{"compound": "PdBi3", "space_group": "No. 204", "method": "r²SCAN+rVV10", "L*": 83, "CIELAB a*": 1, "yellowness (b*)": 6, "CIE 1976 a,b chroma": 6}